Task: estimate the DFT-r2SCAN result for TiTaSbO6 (space group P-1).
Answer: depth of the electron polaron state below the conduction band minimum 1.19 eV, self-trapping energy of the electron polaron 0.49 eV and energy level below the CBM of an electron self-trapped on Ti 1.19 eV